Calculated properties

When FeSc2SnO6 (P1) is calculated with r²SCAN+U, the Sn 5p electron count per atom (filled states) is 0.9, the centroid of the occupied Sn 5p PDOS (E_VBM = 0) is -5.44 eV, the O 2p electron count per atom (filled states) is 5.1 and the centroid of the occupied O 2p PDOS (E_VBM = 0) is -3.80 eV. When MnPtAsO6 (C2/c, no. 15) is calculated with r²SCAN+U, the As 4p electron count per atom (filled states) is 1.1, the centroid of the occupied As 4p PDOS (E_F = 0) is -6.68 eV, the O 2p electron count per atom (filled states) is 4.9 and the centroid of the occupied O 2p PDOS (E_F = 0) is -4.04 eV. We ran r2SCAN on BaPtAuAl5 (Imm2, no. 44) and found that its Ba 5p electron count per atom (filled states) is 5.9, its centroid of the occupied Ba 5p PDOS (E_F = 0) is -13.47 eV, its Pt 5d electron count per atom (filled states) is 9.1, its centroid of the occupied Pt 5d PDOS (E_F = 0) is -4.47 eV, its Au 5d electron count per atom (filled states) is 9.5 and its centroid of the occupied Au 5d PDOS (E_F = 0) is -6.22 eV. We ran r2SCAN on thorium oxytelluride (P4/nmm, no. 129) and found that its Th 6d electron count per atom (filled states) is 1.8, its centroid of the occupied Th 6d PDOS (E_VBM = 0) is -4.05 eV, its Th 5f electron count per atom (filled states) is 0.6, its centroid of the occupied Th 5f PDOS (E_VBM = 0) is -2.88 eV, its O 2p electron count per atom (filled states) is 4.7 and its centroid of the occupied O 2p PDOS (E_VBM = 0) is -5.02 eV. When Mg5NbRh6 (Cmmm) is calculated with r2SCAN, the Nb 4d electron count per atom (filled states) is 4.0, the centroid of the occupied Nb 4d PDOS (E_F = 0) is -3.30 eV, the Rh 4d electron count per atom (filled states) is 8.7 and the centroid of the occupied Rh 4d PDOS (E_F = 0) is -2.26 eV. We ran r²SCAN+rVV10 on RbK2InBr4 (P2/m, no. 10) and found that its In 5p electron count per atom (filled states) is 0.8, its Br 4p electron count per atom (filled states) is 5.7 and its centroid of the occupied Br 4p PDOS (E_VBM = 0) is -1.81 eV. We ran r2SCAN on Zr5FeSb3 (P63/mcm) and found that its Sb 5p electron count per atom (filled states) is 3.6 and its centroid of the occupied Sb 5p PDOS (E_F = 0) is -3.73 eV. When Cs2PdI2Cl4 (I4/mmm) is calculated with r²SCAN+rVV10, the Cs 5p electron count per atom (filled states) is 6.0, the centroid of the occupied Cs 5p PDOS (E_VBM = 0) is -7.01 eV, the Pd 4d electron count per atom (filled states) is 8.6, the centroid of the occupied Pd 4d PDOS (E_VBM = 0) is -2.57 eV, the I 5p electron count per atom (filled states) is 5.1 and the centroid of the occupied I 5p PDOS (E_VBM = 0) is -1.57 eV.